r²SCAN run on L12 Pd3Fe (Pm-3m) finished: total magnetic moment per formula unit = 4.41 μ_B
r²SCAN run on ReMnPt₄Ga₂ (R-3m, No. 166) (remark: another spin order may be lower) finished: magnetic moment = 6.37 μB/formula unit